crystal & space group & theory & remark & result \\
\hline
Hf2 Mo1 O6 & P$\bar{1}$ & hybrid DFT (HSE06) & - & unit cell volume 99.99 Å³; number of atoms in the cell 9 \\
Ge2 Mn1 Ni1 Y1 & F222 & BEEF-vdW & - & unit-cell volume 341.9 Å³; number of formula units Z 4 \\
Hf2VIn & P4/mmm & r2SCAN+rVV10 & - & unit cell volume (4 atoms) 77.84 Å³; volume per atom 19.46 Å³ \\
Cd17 In1 Rb1 Se36 Zn17 & P1 & HSEsol & - & unit cell volume 1828 Å³; number of atoms in the cell 72 \\
Hf1 La1 Nb1 O5 & P2$_1$ & DFT (r2SCAN) & - & conventional cell volume 423.0 Å³; number of atoms in the cell 32 \\
Al1 Co1 Nb1 & Amm2 & DFT (r2SCAN) & - & volume of the conventional unit cell 337.2 Å³; number of formula units Z 8 \\
Al5 Mo1 & R$\bar{3}$c & EAM (force field) & doubtful: it relaxed to a cell whose proportions differ from the given one's by over 8% & cell volume (hexagonal axes, Z = 6) 613.4 Å³ \\
Mg1 O3 Zn2 & Cm & SevenNet-0 (machine-learned potential) & - & unit cell volume 296.9 Å³; number of formula units Z 4 \\
CoSn3(PO4)4 & Pm & r2SCAN+U & - & volume of the conventional unit cell 306.2 Å³; number of atoms in the cell 24 \\
Cd1 O4 Zn3 & Pmmm & MACE-MPA-0 (machine-learned potential) & - & unit-cell volume 88.59 Å³; number of formula units Z 1 \\
MgGa2HfO6 & R3 & MACE-MPA-0 (machine-learned potential) & - & cell volume V (hexagonal axes) 325.2 Å³; number of atoms in the cell 30; volume per atom 10.84 Å³ \\
zinc tin antimonide & I$\bar{4}$2d & DFT-LDA & - & volume of the conventional unit cell 481.3 Å³; number of formula units Z 4 \\
Mg3HfZr2N6 & C2/m & DFT (r2SCAN) & - & unit cell volume 272.1 Å³; number of atoms in the cell 24 \\
Pb2 Pt1 & I4/mcm & DFT (PBE) & - & volume of the conventional unit cell (Z = 4) 294.5 Å³ \\
potassium hydrogen fluoride & R$\bar{3}$m & N12 & - & volume of the unit cell (hexagonal axes) 203.6 Å³; number of atoms in the cell 12 \\
AgCu5 & R32 & DFT (r2SCAN) & - & unit cell volume (hexagonal axes) 224.7 Å³; number of formula units Z 3; volume per atom 12.48 Å³ \\
Cs2InH3 & P63mc & DFT (r2SCAN) & - & unit-cell volume 346.8 Å³; number of atoms in the cell 12 \\
Ba4 Br1 H1 N2 & R$\bar{3}$m & MACE-MPA-0 (machine-learned potential) & - & unit cell volume (hexagonal axes, 24 atoms) 657.4 Å³ \\
Au4 In3 Sb1 & Fmmm & DFT (r2SCAN) & - & unit-cell volume (Z = 4) 735.4 Å³ \\
S1 Si1 Te1 & R$\bar{3}$ & DFT (r2SCAN) & - & conventional cell volume (hexagonal axes) 1882 Å³; number of formula units Z 18 \\
CaHoCuS3 & Cmcm & DFT (r2SCAN) & - & cell volume 489.8 Å³; number of formula units Z 4 \\
S1 Se3 Sn2 & Cm & r2SCAN+D3(BJ) & - & unit cell volume 306.0 Å³; number of formula units Z 2 \\
MgVSiO4 & Pnma & DFT (r2SCAN) & - & unit cell volume (Z = 4) 296.2 Å³ \\
MgSe & P42/mnm & r2SCAN+rVV10 & - & conventional cell volume (8 atoms) 217.0 Å³ \\
Li1 O4 Si1 V1 & Cmcm & r2SCAN+U & - & unit cell volume 272.2 Å³; number of formula units Z 4; volume per atom 9.720 Å³ \\
YMgLaAg & F-43m & PET-MAD-S 1.6 (machine-learned potential) & - & unit-cell volume 437.6 Å³; number of atoms in the cell 16; volume per atom 27.35 Å³ \\
Co4 Ni1 Pt5 & P2/m & DFT (PBEsol) & - & cell volume V 129.0 Å³; number of atoms in the cell 10 \\
lead chloride iodide & Pnma & r2SCAN+rVV10 & - & unit cell volume (Z = 4) 361.6 Å³ \\
VMn7C2 & P4/mmm & DFT-LDA & doubtful & unit cell volume (Z = 1) 101.3 Å³ \\
calcium hydride & Fm$\bar{3}$m & DFT (r2SCAN) & - & volume of the unit cell (12 atoms) 159.0 Å³ \\
Pd2 Sb1 Zr1 & P6$_3$/mmc & AM05 & - & cell volume V 145.4 Å³; number of formula units Z 2 \\
Pd2 Ti1 & I4/mmm & DFT (r2SCAN) & - & unit cell volume 91.38 Å³; number of atoms in the cell 6 \\